| Formula | Space group | Functional | Result |
|---|---|---|---|
| YMgAl | P6̄2m | DFT (r2SCAN) | ε″ (interband, 3 eV) 11; ε″ (interband, 5 eV) 6.0 |
| Ag2ZnIn2S5 | Cm | DFT (r2SCAN) | In a-axis RMS displacement at 298 K 0.118 Å; rms displacement of In along the b axis at 298 K 0.116 Å; In c-axis RMS displacement at 298 K 0.125 Å; S a-axis RMS displacement at 298 K 0.119 Å; rms displacement of S along the b axis at 298 K 0.129 Å; S c-axis RMS displacement at 298 K 0.119 Å |
| TiPtIn | P6̄2m | DFT (r2SCAN) | ΔHf -0.69 eV/atom |
| Cs2KMoCl6 | Fm-3m | AM05 | max. atomic spin moment ms 2.389 μB |